Formula	Space group	Case	Theory	Result
rock-salt tin telluride	Fm-3m, No. 225	(001) biaxial strain, ε_∥ = +3%, ε_⊥ = 0	DFT-PBEsol	strain energy 21.82 meV/atom; direction-averaged in-plane stress σ_ip (positive for tension) 3.454 GPa
ZrPtGe	F-43m	+1% biaxial strain in the (111) plane	MACE-MPA-0 (machine-learned potential)	strain energy 3.321 meV/atom; direction-averaged in-plane stress σ_ip (positive for tension) 2.655 GPa
BN (boron nitride)	P-6m2, No. 187	under biaxial strain of -1.5% in the (0001) plane	DFT (LDA)	strain energy 15.11 meV/atom; direction-averaged in-plane stress σ_ip (positive for tension) -18.76 GPa
CdO	Fm-3m	-1.5% biaxial strain in the (111) plane	DFT-PBEsol	strain energy 3.659 meV/atom; direction-averaged in-plane stress σ_ip (positive for tension) -3.069 GPa
zinc-blende ZnS	F-43m	+1% uniaxial strain along [111], other dimensions held	PET-MAD-S 1.6 (machine-learned potential)	strain energy 0.825 meV/atom; longitudinal stress in uniaxial tension (+) or compression (−) 1.350 GPa
NbAs	I41md	+1% biaxial strain in the (110) plane	SCAN	strain energy 4.846 meV/atom; direction-averaged in-plane stress σ_ip (positive for tension) 3.719 GPa
ZnO (zinc oxide)	-	under biaxial strain of +1.6% in the (0001) plane	Tersoff (force field)	strain energy 4.155 meV/atom; direction-averaged in-plane stress σ_ip (positive for tension) 3.538 GPa
CdMgSTe	P3m1, No. 156	(0001) biaxial strain, ε_∥ = +3%, ε_⊥ = 0	PW91	strain energy 14.42 meV/atom; direction-averaged in-plane stress σ_ip (positive for tension) 2.465 GPa